Co5TeO7 (P21, #4) | the RPA on the spins' coupling (on r2SCAN+U's orbitals) | RPA ferromagnetic stabilization energy -76 meV per magnetic atom
CrOF (Pmmn) | the RPA on the spins' coupling (on r2SCAN+U's orbitals) (remark: too small to rank the orders) | RPA ferromagnetic stabilization energy -1 meV per magnetic atom